Computed values

compound & symmetry & functional & remark & B/G & longitudinal speed of sound [km s⁻¹] & transverse speed of sound [km s⁻¹] & average sound velocity [km s⁻¹] & Debye temperature T$_{D}$ [K] & amorphous limit of the lattice thermal conductivity [W/(m K)] \\
\hline
V$_{6}$FePd & Pm-3 & DFT (r2SCAN) & metallic, and in good metals electrons carry most of the heat & 1.96 & 6.72 & 3.71 & 4.13 & 522 & 1.4 \\
CuPt2S4 & P2/m & DFT (r2SCAN) & - & 2.29 & 4.56 & 2.39 & 2.68 & 305 & 0.76 \\
W$_{2}$SeS$_{3}$ & Pm & r2SCAN+rVV10 & - & 1.42 & 3.72 & 2.24 & 2.48 & 278 & 0.65 \\
HgSbP & P3m1 & r2SCAN+rVV10 & - & 2.30 & 2.72 & 1.43 & 1.60 & 165 & 0.37 \\